Computed values

According to HSE12, Ag₂AuSe₄TiTl (space group P4̄2m, tetragonal) has a cell volume of 260.7 Å³ and a number of atoms in the cell of 9. According to PET-OMat-S (machine-learned potential), Ni3Se4 (space group Fd-3m) has a cell volume of 993.9 Å³ and a number of formula units Z of 8. According to r²SCAN+rVV10, Sc(H2PO4)3 (space group R3c) has a cell volume (hexagonal axes) of 1597 Å³, a number of formula units Z of 6 and a volume per atom of 12.10 Å³. At the r2SCAN level, the tungsten tantalum carbide WTaC (space group R3m, rhombohedral) shows a cell volume (hexagonal axes) of 118.0 Å³, a number of atoms in the cell of 9 and a volume per atom of 13.12 Å³.